Calculated properties

Formula & Method & Remark & Average coordination number of the cations & avg. bond length [Å] & ΔE$_{f}$ [eV atom⁻¹] \\
\hline
a-Nb$_{26.9}$Bi$_{2.3}$O$_{70.8}$ & r²SCAN+rVV10 & a learned potential made the glass & 5.556 & 1.981 & -2.752 \\